Ca2Os2Ge2C (C2/m, #12) by r²SCAN -> conventional cell volume 254.4 Å³, number of formula units Z 2
LuMoO4Br (P-1, #2) by r²SCAN -> conventional cell volume 481.3 Å³, number of formula units Z 4
Al4B2N2As3P (P1, #1) by r²SCAN -> conventional cell volume (Z = 1) 178.5 Å³, volume per atom 14.88 Å³
SnGe5 (I-4m2, #119) by GGA-PBEsol -> conventional cell volume 296.2 Å³, number of atoms in the cell 12
Au2PSe4 (I-42m, #121) by GGA-PBEsol -> conventional cell volume (14 atoms) 339.9 Å³, volume per atom 24.28 Å³
InS (R3m, #160) by r2SCAN+rVV10 -> conventional cell volume (hexagonal axes) 315.8 Å³, number of formula units Z 6, volume per atom 26.32 Å³
NbNiSi2 (P4/nmm, #129) by HSE12s (remark: doubtful) -> conventional cell volume 108.9 Å³, number of atoms in the cell 8, volume per atom 13.62 Å³
AlB2-type VB2 by GGA-PBEsol -> conventional cell volume (3 atoms) 22.99 Å³
CuAlF6 (R-3, #148) by SevenNet-0 (machine-learned potential) -> conventional cell volume (hexagonal axes, 24 atoms) 296.6 Å³, volume per atom 12.36 Å³
Li2PbSrH6 (P4/mmm, #123) by GGA-PBEsol -> conventional cell volume (10 atoms) 104.8 Å³
LiCa2CuO4 (P4/mmm, #123) by GGA-PBEsol -> conventional cell volume (Z = 1) 90.55 Å³, volume per atom 11.32 Å³
Zn2Ni3O8 (R-3m, #166) by r2SCAN+U -> conventional cell volume (hexagonal axes, 39 atoms) 385.3 Å³
KAuSe2 (P4/mbm, #127) by GGA-PBEsol -> conventional cell volume 216.5 Å³, number of formula units Z 2
Pd (Fm-3m) by GFN1-xTB (tight binding) -> conventional cell volume (4 atoms) 63.27 Å³, volume per atom 15.82 Å³
YSc6NCl12 (R-3, #148) by r2SCAN+rVV10 -> conventional cell volume (hexagonal axes, 60 atoms) 1279 Å³
AgAlS2 (R-3m, #166) by r²SCAN -> conventional cell volume (hexagonal axes) 235.0 Å³, number of atoms in the cell 12
Ti2Pd3 (Cmcm, #63) by r²SCAN -> conventional cell volume 309.1 Å³, number of formula units Z 4
HfTi3Se5O3 (Pmm2, #25) by GGA-PBEsol -> conventional cell volume 224.1 Å³, number of formula units Z 1
Ta2TiSi2C5 (P3m1) by r²SCAN -> conventional cell volume 124.0 Å³, number of atoms in the cell 10
CdZn3Se2Te2 (Pm, #6) by r²SCAN -> conventional cell volume 215.6 Å³, number of formula units Z 1
LuAcIr (I4/mmm, #139) by r²SCAN -> conventional cell volume (Z = 4) 320.4 Å³, volume per atom 26.70 Å³
Nb15Al (Pm-3m, #221) by MACE-MPA-0 (machine-learned potential) -> conventional cell volume 289.3 Å³, number of formula units Z 1, volume per atom 18.08 Å³
ThMnC (P4_2/mmc, #131) by GGA-PBE -> conventional cell volume (Z = 2) 106.0 Å³, volume per atom 17.66 Å³
Ba2SrGa2 (P-3m1) by vdW-DF3-opt2 -> conventional cell volume (5 atoms) 184.8 Å³, volume per atom 36.95 Å³